First-principles data

r2SCAN run on NbCu2 (#227) (remark: doubtful: a missing or small moment may come from starting with too little spin, or none) finished: magnetic moment per formula unit = 0.00 μB
r2SCAN run on EuTa4N5 (P63/mmc) finished: magnetic moment per formula unit = 0.00 μB
r2SCAN run on Zn3Al2Ge3P8 (#81) finished: magnetic moment per formula unit = 0.00 μB
r²SCAN+rVV10 run on Hg3TeBr6 (#1) finished: magnetic moment per formula unit = 0.00 μB
r2SCAN run on ScMgIn (P-62m) finished: magnetic moment per formula unit = 0.00 μB
r2SCAN run on Mn2Fe3 (#15) finished: magnetic moment per formula unit = 15.87 μB
r2SCAN run on RbSrCrO3 (Cmce) finished: magnetic moment per formula unit = 0.00 μB
PBEsol run on Cs2RuF6 (#164) (remark: another spin order may be lower) finished: magnetic moment per formula unit = 2.00 μB
PBEsol run on VOF (P41212) finished: magnetic moment per formula unit = 2.00 μB
r²SCAN+U run on CuCd3O4 (#115) finished: magnetic moment per formula unit = 0.00 μB
r²SCAN+U+rVV10 run on RbLi2MnCl6 (P1) finished: magnetic moment per formula unit = 4.0 μB
r2SCAN run on La9Y2Sc (#123) finished: magnetic moment per formula unit = 0.00 μB
r2SCAN run on Gd2H4Te (#166) finished: magnetic moment per formula unit = 0.00 μB
vdW-DF-cx run on MoAu8 (#139) (remark: another spin order may be lower) finished: magnetic moment per formula unit = 2.75 μB
HSE06 run on LiBO2 (I-42d) finished: magnetic moment per formula unit = 0.00 μB
r2SCAN run on Li4NiCuN2 (#191) (remark: the magnetic order is undecided) finished: magnetic moment per formula unit = 1.02 μB
r2SCAN run on MnGaSi (#65) finished: magnetic moment per formula unit = 0.00 μB
r2SCAN run on Cs2MnBr6 (#225) (remark: other calculations of this phase find no net moment) finished: magnetic moment per formula unit = 3.00 μB
r2SCAN run on Sc5Zr4N10 (C2/m) finished: magnetic moment per formula unit = 0.00 μB
r2SCAN run on LuHfN2 (#141) finished: magnetic moment per formula unit = 0.00 μB
r2SCAN run on KNa2ThF8 (#119) finished: magnetic moment per formula unit = 1.00 μB
AM05 run on Mn3Ge (P63/mmc) finished: magnetic moment per formula unit = 4.36 μB
r2SCAN run on KAlTe2 (I-42d) finished: magnetic moment per formula unit = 0.00 μB
LDA run on MgMnGe2N4 (#8) (remark: not the ground state) finished: magnetic moment per formula unit = 4.90 μB